Calculated properties

r2SCAN gives SnSi₃O₈ [C2/m, monoclinic] a volume of the unit cell of 210.7 Å³, a number of formula units Z of 2 and a volume per atom of 8.779 Å³.
MACE-MPA-0 (machine-learned potential) gives AgCaAsS₄ [I4̄, tetragonal] a volume of the unit cell of 366.5 Å³ and a number of atoms in the cell of 14.
PBE gives HfFe₆Ge₆ [P6/mmm, hexagonal] a volume of the unit cell (13 atoms) of 179.0 Å³.
r2SCAN predicts that monoclinic NaSbS2 [C2/c] has a volume of the unit cell of 389.8 Å³ and a number of formula units Z of 4.
PBEsol predicts that Sc₃CuGaAl₂Ge₂ [Amm2, orthorhombic] has a volume of the unit cell (Z = 2) of 302.9 Å³ and a volume per atom of 16.83 Å³.
PBE+D3(BJ) predicts that NbSSe [R3m, rhombohedral] has a volume of the unit cell (hexagonal axes) of 177.1 Å³, a number of atoms in the cell of 9 and a volume per atom of 19.68 Å³.
optB86b-vdW gives CuSbSe [Pmn2₁, orthorhombic] a volume of the unit cell (6 atoms) of 128.2 Å³.
PBEsol predicts that Rb₂BaCd₂Se₄ [C2/m, monoclinic] has a volume of the unit cell (Z = 2) of 588.7 Å³.
r2SCAN gives BaCu₃Si [P4/nmm, tetragonal] a volume of the unit cell (10 atoms) of 189.7 Å³ and a volume per atom of 18.97 Å³.
TM gives ScAu₂Zn [Fm3̄m, cubic] a volume of the unit cell of 272.7 Å³, a number of atoms in the cell of 16 and a volume per atom of 17.05 Å³.
PET-OMAD-S (machine-learned potential) gives TaHf2AlB8 [P6/mmm] a volume of the unit cell (12 atoms) of 110.7 Å³.
PBE gives Sr₂CoMnO₅ [P4/mmm, tetragonal] a volume of the unit cell (Z = 1) of 113.0 Å³.